Computed values

Compound  Space group  Theory  Result
Zr3Ir2PtZn3  P-62m  r2SCAN  plasma energy ħω_p 3.86 eV; rms Fermi velocity ⟨v_F²⟩^(1/2) 3.67 ×10⁵ m/s; product of electrical resistivity ρ and carrier mean free path λ 13.5 ×10⁻¹⁶ Ω m²; minimum plasma frequency 3.12 eV; maximum plasma energy ħω_p 5.02 eV; resistivity × MFP along the best axis 8.27 ×10⁻¹⁶ Ω m²
intermetallic YMg4In2  P4_2/mnm, no. 136  r2SCAN  plasma energy ħω_p 3.65 eV; rms Fermi velocity ⟨v_F²⟩^(1/2) 5.04 ×10⁵ m/s; product of electrical resistivity ρ and carrier mean free path λ 19.9 ×10⁻¹⁶ Ω m²; minimum plasma frequency 3.60 eV; maximum plasma energy ħω_p 3.75 eV; resistivity × MFP along the best axis 19.7 ×10⁻¹⁶ Ω m²
ScRh2Ga  P4/mmm  r2SCAN  plasma energy ħω_p 2.98 eV; rms Fermi velocity ⟨v_F²⟩^(1/2) 5.97 ×10⁵ m/s; product of electrical resistivity ρ and carrier mean free path λ 34.5 ×10⁻¹⁶ Ω m²; minimum plasma frequency 2.54 eV; maximum plasma energy ħω_p 3.71 eV; resistivity × MFP along the best axis 22.7 ×10⁻¹⁶ Ω m²
lanthanum tin chloride (La5Sn3Cl)  P6_3/mcm, no. 193  r2SCAN  plasma energy ħω_p 1.45 eV; rms Fermi velocity ⟨v_F²⟩^(1/2) 2.45 ×10⁵ m/s; product of electrical resistivity ρ and carrier mean free path λ 60.8 ×10⁻¹⁶ Ω m²; minimum plasma frequency 1.07 eV; maximum plasma energy ħω_p 2.01 eV; resistivity × MFP along the best axis 32.1 ×10⁻¹⁶ Ω m²
intermetallic HfMoGa  Imma, no. 74  r2SCAN  plasma energy ħω_p 4.29 eV; rms Fermi velocity ⟨v_F²⟩^(1/2) 4.48 ×10⁵ m/s; product of electrical resistivity ρ and carrier mean free path λ 12.7 ×10⁻¹⁶ Ω m²; minimum plasma frequency 4.20 eV; maximum plasma energy ħω_p 4.42 eV; resistivity × MFP along the best axis 12.1 ×10⁻¹⁶ Ω m²
Ca4Ag3Si  R-3m  r2SCAN  plasma energy ħω_p 3.97 eV; rms Fermi velocity ⟨v_F²⟩^(1/2) 5.81 ×10⁵ m/s; product of electrical resistivity ρ and carrier mean free path λ 20.1 ×10⁻¹⁶ Ω m²; minimum plasma frequency 3.81 eV; maximum plasma energy ħω_p 4.05 eV; resistivity × MFP along the best axis 19.0 ×10⁻¹⁶ Ω m²
intermetallic PtCuGa  P3m1, no. 156  r2SCAN  plasma energy ħω_p 7.13 eV; rms Fermi velocity ⟨v_F²⟩^(1/2) 10.3 ×10⁵ m/s; product of electrical resistivity ρ and carrier mean free path λ 10.2 ×10⁻¹⁶ Ω m²; minimum plasma frequency 5.23 eV; maximum plasma energy ħω_p 7.91 eV; resistivity × MFP along the best axis 8.36 ×10⁻¹⁶ Ω m²
strontium iridium phosphide (SrIr3P2)  C2/m, no. 12  r2SCAN  plasma energy ħω_p 2.39 eV; rms Fermi velocity ⟨v_F²⟩^(1/2) 3.12 ×10⁵ m/s; product of electrical resistivity ρ and carrier mean free path λ 29.6 ×10⁻¹⁶ Ω m²; minimum plasma frequency 1.48 eV; maximum plasma energy ħω_p 2.89 eV; resistivity × MFP along the best axis 19.8 ×10⁻¹⁶ Ω m²
calcium nickel oxide (CaNiO3)  I4/mcm, no. 140  r2SCAN+U  plasma energy ħω_p 2.98 eV; rms Fermi velocity ⟨v_F²⟩^(1/2) 3.94 ×10⁵ m/s; product of electrical resistivity ρ and carrier mean free path λ 23.6 ×10⁻¹⁶ Ω m²; minimum plasma frequency 2.84 eV; maximum plasma energy ħω_p 3.25 eV; resistivity × MFP along the best axis 23.3 ×10⁻¹⁶ Ω m²
holmium platinum silicide (HoPtSi)  Pnma, no. 62  r2SCAN  plasma energy ħω_p 4.18 eV; rms Fermi velocity ⟨v_F²⟩^(1/2) 5.55 ×10⁵ m/s; product of electrical resistivity ρ and carrier mean free path λ 16.5 ×10⁻¹⁶ Ω m²; minimum plasma frequency 3.46 eV; maximum plasma energy ħω_p 5.13 eV; resistivity × MFP along the best axis 10.5 ×10⁻¹⁶ Ω m²
intermetallic Mg2Rh4Zn3  C2/m, no. 12  r2SCAN  plasma energy ħω_p 4.09 eV; rms Fermi velocity ⟨v_F²⟩^(1/2) 4.48 ×10⁵ m/s; product of electrical resistivity ρ and carrier mean free path λ 15.1 ×10⁻¹⁶ Ω m²; minimum plasma frequency 3.54 eV; maximum plasma energy ħω_p 4.62 eV; resistivity × MFP along the best axis 12.9 ×10⁻¹⁶ Ω m²
intermetallic RhPt8Al2  C2/m, no. 12  r2SCAN  plasma energy ħω_p 3.37 eV; rms Fermi velocity ⟨v_F²⟩^(1/2) 2.73 ×10⁵ m/s; product of electrical resistivity ρ and carrier mean free path λ 13.7 ×10⁻¹⁶ Ω m²; minimum plasma frequency 2.65 eV; maximum plasma energy ħω_p 3.76 eV; resistivity × MFP along the best axis 11.6 ×10⁻¹⁶ Ω m²
intermetallic V11Cr  Cmmm, no. 65  r2SCAN  plasma energy ħω_p 4.12 eV; rms Fermi velocity ⟨v_F²⟩^(1/2) 2.55 ×10⁵ m/s; product of electrical resistivity ρ and carrier mean free path λ 8.23 ×10⁻¹⁶ Ω m²; minimum plasma frequency 3.88 eV; maximum plasma energy ħω_p 4.35 eV; resistivity × MFP along the best axis 7.31 ×10⁻¹⁶ Ω m²
Sc4BBr3Cl2  C2/m  r2SCAN  plasma energy ħω_p 1.99 eV; rms Fermi velocity ⟨v_F²⟩^(1/2) 2.83 ×10⁵ m/s; product of electrical resistivity ρ and carrier mean free path λ 37.7 ×10⁻¹⁶ Ω m²; minimum plasma frequency 0.62 eV; maximum plasma energy ħω_p 3.26 eV; resistivity × MFP along the best axis 14.5 ×10⁻¹⁶ Ω m²
Sr2Pd4InSn3  P-4m2  r2SCAN  plasma energy ħω_p 4.75 eV; rms Fermi velocity ⟨v_F²⟩^(1/2) 6.30 ×10⁵ m/s; product of electrical resistivity ρ and carrier mean free path λ 14.2 ×10⁻¹⁶ Ω m²; minimum plasma frequency 3.82 eV; maximum plasma energy ħω_p 5.16 eV; resistivity × MFP along the best axis 11.6 ×10⁻¹⁶ Ω m²
intermetallic Mg6AgIn  P-6m2, no. 187  r2SCAN  plasma energy ħω_p 5.48 eV; rms Fermi velocity ⟨v_F²⟩^(1/2) 8.91 ×10⁵ m/s; product of electrical resistivity ρ and carrier mean free path λ 15.5 ×10⁻¹⁶ Ω m²; minimum plasma frequency 5.43 eV; maximum plasma energy ħω_p 5.50 eV; resistivity × MFP along the best axis 15.5 ×10⁻¹⁶ Ω m²
intermetallic MnNi6Al  P4/mmm, no. 123  r2SCAN  plasma energy ħω_p 5.18 eV; rms Fermi velocity ⟨v_F²⟩^(1/2) 4.83 ×10⁵ m/s; product of electrical resistivity ρ and carrier mean free path λ 10.1 ×10⁻¹⁶ Ω m²; minimum plasma frequency 5.12 eV; maximum plasma energy ħω_p 5.21 eV; resistivity × MFP along the best axis 10.0 ×10⁻¹⁶ Ω m²
BaPtSn  C2/m  r2SCAN  plasma energy ħω_p 3.24 eV; rms Fermi velocity ⟨v_F²⟩^(1/2) 5.09 ×10⁵ m/s; product of electrical resistivity ρ and carrier mean free path λ 26.4 ×10⁻¹⁶ Ω m²; minimum plasma frequency 1.97 eV; maximum plasma energy ħω_p 3.97 eV; resistivity × MFP along the best axis 17.5 ×10⁻¹⁶ Ω m²
lanthanum nickel silicide (LaNi8Si3)  C2/c, no. 15  r2SCAN  plasma energy ħω_p 2.21 eV; rms Fermi velocity ⟨v_F²⟩^(1/2) 1.92 ×10⁵ m/s; product of electrical resistivity ρ and carrier mean free path λ 20.7 ×10⁻¹⁶ Ω m²; minimum plasma frequency 1.97 eV; maximum plasma energy ħω_p 2.41 eV; resistivity × MFP along the best axis 18.2 ×10⁻¹⁶ Ω m²
intermetallic Ba2Pd3Ga2  C2/m, no. 12  r2SCAN  plasma energy ħω_p 3.04 eV; rms Fermi velocity ⟨v_F²⟩^(1/2) 3.74 ×10⁵ m/s; product of electrical resistivity ρ and carrier mean free path λ 22.7 ×10⁻¹⁶ Ω m²; minimum plasma frequency 1.87 eV; maximum plasma energy ħω_p 3.86 eV; resistivity × MFP along the best axis 16.5 ×10⁻¹⁶ Ω m²
intermetallic Sr4IrZn3  Pmm2, no. 25  r2SCAN  plasma energy ħω_p 3.12 eV; rms Fermi velocity ⟨v_F²⟩^(1/2) 4.29 ×10⁵ m/s; product of electrical resistivity ρ and carrier mean free path λ 24.0 ×10⁻¹⁶ Ω m²; minimum plasma frequency 1.69 eV; maximum plasma energy ħω_p 4.30 eV; resistivity × MFP along the best axis 14.3 ×10⁻¹⁶ Ω m²
intermetallic LaYMg4  F-43m, no. 216  r2SCAN  plasma energy ħω_p 3.27 eV; rms Fermi velocity ⟨v_F²⟩^(1/2) 3.20 ×10⁵ m/s; product of electrical resistivity ρ and carrier mean free path λ 16.1 ×10⁻¹⁶ Ω m²
intermetallic BaPt2GaSn  P4/nmm, no. 129  r2SCAN  plasma energy ħω_p 3.75 eV; rms Fermi velocity ⟨v_F²⟩^(1/2) 4.32 ×10⁵ m/s; product of electrical resistivity ρ and carrier mean free path λ 16.3 ×10⁻¹⁶ Ω m²; minimum plasma frequency 2.62 eV; maximum plasma energy ħω_p 4.21 eV; resistivity × MFP along the best axis 13.0 ×10⁻¹⁶ Ω m²
Sr2Cu3AgGe4  P-4m2  r2SCAN  plasma energy ħω_p 5.55 eV; rms Fermi velocity ⟨v_F²⟩^(1/2) 7.72 ×10⁵ m/s; product of electrical resistivity ρ and carrier mean free path λ 12.7 ×10⁻¹⁶ Ω m²; minimum plasma frequency 4.76 eV; maximum plasma energy ħω_p 5.90 eV; resistivity × MFP along the best axis 11.2 ×10⁻¹⁶ Ω m²
anti-Th3P4-type Bi3Tb4  -  r2SCAN+rVV10  plasma energy ħω_p 1.44 eV; rms Fermi velocity ⟨v_F²⟩^(1/2) 2.01 ×10⁵ m/s; product of electrical resistivity ρ and carrier mean free path λ 53.8 ×10⁻¹⁶ Ω m²; spin polarization P of the electric current 34 %
chromium manganese zinc nitride (CrMn2ZnN)  P4/mmm, no. 123  r2SCAN  plasma energy ħω_p 2.02 eV; rms Fermi velocity ⟨v_F²⟩^(1/2) 3.39 ×10⁵ m/s; product of electrical resistivity ρ and carrier mean free path λ 42.6 ×10⁻¹⁶ Ω m²; minimum plasma frequency 1.80 eV; maximum plasma energy ħω_p 2.39 eV; resistivity × MFP along the best axis 32.3 ×10⁻¹⁶ Ω m²
Ca2Pd5Zn2Sb  P4/mbm  r2SCAN  plasma energy ħω_p 3.40 eV; rms Fermi velocity ⟨v_F²⟩^(1/2) 5.97 ×10⁵ m/s; product of electrical resistivity ρ and carrier mean free path λ 27.9 ×10⁻¹⁶ Ω m²; minimum plasma frequency 2.72 eV; maximum plasma energy ħω_p 4.48 eV; resistivity × MFP along the best axis 17.8 ×10⁻¹⁶ Ω m²
intermetallic Fe6Zn2Ga  C2/m, no. 12  r2SCAN  plasma energy ħω_p 5.29 eV; rms Fermi velocity ⟨v_F²⟩^(1/2) 5.14 ×10⁵ m/s; product of electrical resistivity ρ and carrier mean free path λ 11.7 ×10⁻¹⁶ Ω m²; minimum plasma frequency 4.72 eV; maximum plasma energy ħω_p 5.78 eV; resistivity × MFP along the best axis 10.5 ×10⁻¹⁶ Ω m²
lanthanum iridium germanide (La2Ir3Ge)  R-3m, no. 166  r2SCAN  plasma energy ħω_p 4.43 eV; rms Fermi velocity ⟨v_F²⟩^(1/2) 5.01 ×10⁵ m/s; product of electrical resistivity ρ and carrier mean free path λ 13.3 ×10⁻¹⁶ Ω m²; minimum plasma frequency 3.94 eV; maximum plasma energy ħω_p 5.27 eV; resistivity × MFP along the best axis 10.0 ×10⁻¹⁶ Ω m²
intermetallic YAl4Sn  F-43m, no. 216  r2SCAN  plasma energy ħω_p 5.83 eV; rms Fermi velocity ⟨v_F²⟩^(1/2) 6.93 ×10⁵ m/s; product of electrical resistivity ρ and carrier mean free path λ 10.8 ×10⁻¹⁶ Ω m²
intermetallic NbCoGa5  P4/mmm, no. 123  r2SCAN  plasma energy ħω_p 4.83 eV; rms Fermi velocity ⟨v_F²⟩^(1/2) 5.56 ×10⁵ m/s; product of electrical resistivity ρ and carrier mean free path λ 13.2 ×10⁻¹⁶ Ω m²; minimum plasma frequency 3.29 eV; maximum plasma energy ħω_p 5.43 eV; resistivity × MFP along the best axis 10.5 ×10⁻¹⁶ Ω m²
strontium yttrium telluride (Sr3YTe4)  Cmmm, no. 65  r2SCAN+rVV10  plasma energy ħω_p 2.97 eV; rms Fermi velocity ⟨v_F²⟩^(1/2) 6.30 ×10⁵ m/s; product of electrical resistivity ρ and carrier mean free path λ 35.8 ×10⁻¹⁶ Ω m²; minimum plasma frequency 2.82 eV; maximum plasma energy ħω_p 3.21 eV; resistivity × MFP along the best axis 31.8 ×10⁻¹⁶ Ω m²